DFT results

formula; space group; theory; electron density of states mass [m_e]; effective density of conduction states at 300 K [per cm³]; distance to the next conduction band of its spin [eV]; hole density of states mass [m_e]; effective density of valence states at 300 K [per cm³]; distance to the next valence band of its spin [eV]
sodium lithium plutonium bromide (NaLiPu2Br8); P2/m, no. 10; r2SCAN+rVV10; 25; 3.1e+21; 0.00; 31; 4.4e+21; 0.00